{"formula": "Ni(111) on Ti-ended Ti3AlC2(0001) (312 MAX structure)", "xc": "r²SCAN+rVV10", "remark": "this method failed its lab check", "work of separation [J/m²]": 5.33, "work of adhesion (at most twice the metal's surface energy) [J/m²]": 4.94, "contact angle [degrees]": 0}
{"formula": "Ir(001)/Cu₂O(111) stack", "xc": "r²SCAN+rVV10", "remark": "this method failed a lab check: a work of adhesion's change between two substrates", "work of separation [J/m²]": 2.87, "work of adhesion (at most twice the metal's surface energy) [J/m²]": 2.87, "contact angle [degrees]": 101}
{"formula": "Fm-3m TbAs(100) on Fm-3m CaO(100)", "xc": "r²SCAN+rVV10", "remark": "this method failed a lab check: work of separation", "work of separation [J/m²]": 0.676}
{"formula": "film of cubic AuZn(110) on cubic TaN(100), lattice match 2", "xc": "r²SCAN+rVV10", "work of separation [J/m²]": 2.13, "shortest distance across [Å]": 2.16, "contact potential [eV]": 1.68}
{"formula": "Be(0001)/β-gallia-structured Ga₂O₃(100) stack", "xc": "r²SCAN+rVV10", "remark": "this method failed its lab check", "work of separation [J/m²]": 0.48, "work of adhesion (at most twice the metal's surface energy) [J/m²]": 0.48, "contact angle [degrees]": 139}
{"formula": "Pmmn Ag3Sn(021) on Fm-3m Ba2MgWO6(111)", "xc": "r²SCAN+rVV10", "remark": "this method failed a lab check: work of separation", "work of separation [J/m²]": 0.95}
{"formula": "Fm-3m Pd(110) on Cmce LaOS(201), fit 4", "xc": "r²SCAN+rVV10", "remark": "this method failed a lab check: work of separation", "work of separation [J/m²]": 1.83}
{"formula": "film of monoclinic As₂Te₃(001) on rhombohedral Bi₂Se₃(0001)", "xc": "r²SCAN+rVV10", "work of separation [J/m²]": 0.28, "shortest distance across [Å]": 3.21}
{"formula": "P63/mmc PtSb(10-10) on I4/mcm CuAl2(110)", "xc": "r²SCAN+rVV10", "work of separation [J/m²]": 1.75, "shortest distance across [Å]": 2.44, "contact potential [eV]": 0.121}
{"formula": "film of cubic BAs(110) on cubic AlP(110)", "xc": "r²SCAN+rVV10", "work of separation [J/m²]": 1.29, "shortest distance across [Å]": 2.02, "interface dipole [eV]": 0.206}
{"formula": "film of trigonal SnSe₂(0001) on tetragonal BaCu₂O₂(112)", "xc": "r²SCAN+rVV10", "work of separation [J/m²]": 0.586, "shortest distance across [Å]": 2.37, "interface dipole [eV]": 0.720}
{"formula": "RuAl(110)/Al-ended V₂AlC(0001) stack", "xc": "r²SCAN+rVV10", "remark": "this method failed its lab check", "work of separation [J/m²]": 4.09, "work of adhesion (at most twice the metal's surface energy) [J/m²]": 4.09, "contact angle [degrees]": 59}
{"formula": "film of tetragonal CuMnAs(100) on trigonal Tm₂O₂S(0001)", "xc": "r²SCAN+rVV10", "remark": "this method failed a lab check: work of separation", "work of separation [J/m²]": 1.26}
{"formula": "film of orthorhombic LaAsTe(100) on rhombohedral InSe(0001)", "xc": "r²SCAN+rVV10", "work of separation [J/m²]": 0.518, "shortest distance across [Å]": 3.21, "interface dipole [eV]": -1.88}
{"formula": "P63/mmc RhTe(10-10) on P63/mcm Sc5Si3(10-10)", "xc": "r²SCAN+rVV10", "work of separation [J/m²]": 2.43, "shortest distance across [Å]": 2.62, "contact potential [eV]": 1.69}
{"formula": "Pm-3m BaMoO3(100) on P63/mmc Ti2AlC(0001)", "xc": "r²SCAN+rVV10", "work of separation [J/m²]": 3.64, "shortest distance across [Å]": 2.04, "contact potential [eV]": -1.57}
{"formula": "Fm-3m KF(100) on Fm-3m NaF(100)", "xc": "r²SCAN+rVV10", "work of separation [J/m²]": 0.238, "shortest distance across [Å]": 2.36, "interface dipole [eV]": -0.603}
{"formula": "film of hexagonal V₂AlC(0001) on trigonal La₂O₃(0001)", "xc": "r²SCAN+rVV10", "remark": "this method failed a lab check: work of separation", "work of separation [J/m²]": 1.86}
{"formula": "film of cubic ZrN(100) on orthorhombic GeS(100)", "xc": "r²SCAN+rVV10", "remark": "this method failed a lab check: work of separation", "work of separation [J/m²]": 0.92}
{"formula": "R-3m KLaTe2(0001) on Cmcm La3TaO7(110)", "xc": "r²SCAN+rVV10", "work of separation [J/m²]": 1.23, "shortest distance across [Å]": 2.52, "interface dipole [eV]": -0.96}
{"formula": "film of tetragonal SrS₂(100) on orthorhombic K₂S₃(110)", "xc": "r²SCAN+rVV10", "work of separation [J/m²]": 0.585, "shortest distance across [Å]": 2.96, "interface dipole [eV]": 1.02}
{"formula": "Pmc21 InGaN2(100) [wurtzite (11-20)] on P4mm BaTiO3(100)", "xc": "r²SCAN+rVV10", "work of separation [J/m²]": 2.70, "shortest distance across [Å]": 1.99, "interface dipole [eV]": -0.67}
{"formula": "film of cubic Y₂O₃(110) on cubic Bi₄Si₃O₁₂(110)", "xc": "r²SCAN+rVV10", "work of separation [J/m²]": 1.52, "shortest distance across [Å]": 2.14, "interface dipole [eV]": -1.24}
{"formula": "In(101) on AlF3(01−12) (rhombohedral trifluoride structure)", "xc": "r²SCAN+rVV10", "remark": "this method failed a lab check: a work of adhesion's change between two substrates", "work of separation [J/m²]": 0.250, "work of adhesion (at most twice the metal's surface energy) [J/m²]": 0.246, "contact angle [degrees]": 122}